[r²SCAN] TaPt2Al2Ge [I4/mmm]: density of states N(E) averaged over approximately EF ± 0.4 eV = 0.376 states/eV per atom
[vdW-DF2] YCu2O4 [I4_1/a]: density of states N(E) averaged over approximately EF ± 0.4 eV = 0.376 states/eV per atom, spin polarization around the Fermi energy = 28.29 %, maximum spin magnetic moment on a single atom = 0.251 μ_B
[r²SCAN] Nb2Cu3Al [P63/mmc], Zr substituting for Nb, 1 in 12: density of states N(E) averaged over approximately EF ± 0.4 eV = 0.743 states/eV per atom, spin polarization around the Fermi energy = -38.55 %, M_tot per cell = 11.17 μ_B, maximum spin magnetic moment on a single atom = 0.832 μ_B
[r²SCAN-L] SrCoGaO6 [P-31c]: density of states N(E) averaged over approximately EF ± 0.4 eV = 0.569 states/eV per atom, spin polarization around the Fermi energy = -97.99 %, maximum spin magnetic moment on a single atom = 1.250 μ_B